Computed values

Q: What does r²SCAN give for Na₃GdI₂Br₄ (001) in P2₁/c?
A: The specific surface energy is 0.17 J/m2.

Task: estimate the r²SCAN+rVV10 result for CaICl in C2/m.
Answer: stiffness coefficient c11 16.2 GPa, stiffness coefficient c12 10.8 GPa, stiffness coefficient c13 10.3 GPa, stiffness coefficient c22 42.0 GPa, stiffness coefficient c23 9.6 GPa and stiffness coefficient c33 29.1 GPa

Task: estimate the rSCAN result for Sc₂SbBi in R-3m.
Answer: calculated VBM–CBM gap 0.00 eV

Task: estimate the r²SCAN result for CuAu₃Ga₂ in Pmmn.
Answer: mean Cu Bader volume 12.2 Å^3, mean Au Bader volume 20.0 Å^3 and mean Ga Bader volume 12.9 Å^3

Q: What does r²SCAN + spin-orbit coupling give for CdSnAsP in I2₁2₁2₁ (remark: The undoped crystal's own electrons and holes change the coefficient by 10 μV/K or more up to 10¹⁸ per cm³ at 600 K and up to 10¹⁹ at 900 K, and the second set's often at heavier doping and lower temperature too. Those values, of which some even have their sign reversed, hang on the gap, and on giving electrons and holes the same relaxation time. r2SCAN usually makes a gap too narrow. HSE06 gives these bands a gap of 0.75 eV)?
A: The intrinsic Seebeck coefficient along the a axis at 300 K is -512 uV/K, the intrinsic Seebeck coefficient along the a axis at 600 K is -247 uV/K, the intrinsic Seebeck coefficient along the a axis at 900 K is -156 uV/K, the Seebeck coefficient Sb of the undoped material at 300 K is -526 uV/K, the Seebeck coefficient Sb of the undoped material at 600 K is -250 uV/K and the Seebeck coefficient Sb of the undoped material at 900 K is -155 uV/K.

Q: What does r²SCAN give for VCr₃SiB₄ in Imm2?
A: The net magnetization is 0.00 μ_B/atom.

Q: What does r²SCAN give for SrCo₃Ga₂ in P6/mmm?
A: The abs. cross section per particle volume (small sphere in water, 400–700 nm) is 21 μm²/μm³ and the abs. cross section per particle volume (small sphere in water, 700–1350 nm) is 6.5 μm²/μm³.

Q: What does r²SCAN+D3(BJ)-ATM give for anti-CdI2-type Ti₂O (-2% uniaxial deformation along [1-100])?
A: The cell volume per atom is 11.9 A^3/atom.